Calculated properties

formula	symmetry	system	theory	remark	result
NiPt$_{3}$Mn$_{4}$	P4/mmm	in the Mn$_{4}$Co$_{3}$Ni lattice	r2SCAN	-	lowest optical phonon at the zone centre (negative if imaginary) 93.08 cm⁻¹
SnPd$_{3}$Mn$_{2}$	C2/m	-	r2SCAN	-	elastic constant (C46) -20.9 GPa
Ir$_{2}$MgO$_{6}$	P4$_{2}$/mnm	-	HSE06	-	electron mass in the lightest direction 1.0 m_e; electron density of states mass 4.0 m_e; effective density of conduction states at 300 K 2e+20 per cm³; hole mass 2.8 m_e; hole mass in the lightest direction 2.0 m_e; hole mass in the heaviest direction 13 m_e
Sn$_{5}$Rh$_{3}$Li	Pbcm	-	r2SCAN	-	field gradient Vzz (Li) 0.18 ×10²¹ V/m²; field gradient's asymmetry (Li) 0.20; quadrupole coupling size (Li) 0.175 MHz; highest NQR line (Li) 0.088 MHz
Ca3Ag2Al4	C2/m	-	r2SCAN	-	plasma frequency 3.57 eV; rms Fermi velocity 5.22 ×10⁵ m/s; resistivity times mean free path 21.6 ×10⁻¹⁶ Ω m²; lowest plasma frequency 2.81 eV; highest plasma frequency 4.28 eV; resistivity times mean free path along best axis 15.3 ×10⁻¹⁶ Ω m²
GaRh$_{3}$	Fm$\bar{3}$m	-	WC	doubtful	formation energy -0.2 eV/atom
non-crystalline O$_{66.67}$Zr$_{33.33}$	-	I at the O position (I$_\text{O}$)	HSE06	this method missed its lab check; a learned potential made the glass; only 3 of 6 sites gave a value	standard deviation over sites of the vertical level above valence band (charge 0 to +1) 0.65 eV
SnZn$_{2}$Ag$_{5}$	I4/mmm	-	r2SCAN	-	permittivity at 633 nm (ε1) -19; permittivity at 633 nm (ε2) 10
PdEuGe$_{3}$	I4mm	-	r2SCAN	metallic, and in good metals electrons carry most of the heat	bulk over shear modulus 2.71; longitudinal sound speed 4.03 km/s; transverse sound speed 2.01 km/s; mean sound speed 2.25 km/s; Debye temperature 246 K; minimum lattice thermal conductivity 0.61 W/(m K)
GaSc$_{3}$O$_{6}$	P2$_{1}$/m	(100) face	r2SCAN+rVV10	-	surface energy 0.9 J/m2
PtTe	Cmcm	-	r2SCAN	-	resistivity times mean free path along worst axis 51.4 ×10⁻¹⁶ Ω m²
V$_{2}$CrO$_{6}$	Pc	-	r2SCAN+U	-	electron mass (along b) 2.7 m_e; electron mass (at 9° from a) 3.0 m_e; electron mass (at 9° from the normal to the ab plane) 6.5 m_e
ZrBaGe$_{2}$O$_{7}$	C2	-	r2SCAN	-	static dielectric constant 14
Ru3CN2	Amm2	on the lattice of Ta3CN2	optB88-vdW	-	density of states within about 0.2 eV of the Fermi level 0.736 states/eV per atom
GaCrS3	P31c	-	r2SCAN+rVV10	-	barrier to sliding 0.49 meV/Å²
BaIr4Si4	I4/m	-	r2SCAN	-	plasma frequency 3.05 eV; rms Fermi velocity 3.92 ×10⁵ m/s; resistivity times mean free path 24.5 ×10⁻¹⁶ Ω m²; lowest plasma frequency 1.69 eV; highest plasma frequency 4.70 eV; resistivity times mean free path along best axis 11.9 ×10⁻¹⁶ Ω m²